Calculated properties

| crystal | symmetry | functional | volume of the conventional unit cell [Å³] | number of formula units Z | volume per atom [Å³] |
|---|---|---|---|---|---|
| CuAgCaSi2 | I-4m2, No. 119 | r2SCAN | 175.9 | 2 | 17.59 |